1. monoclinic ordered Ba2Al0.5In0.5SnP in Pm, no. 6: PBEsol average P-site bond length (first coordination sphere) 2.385 Å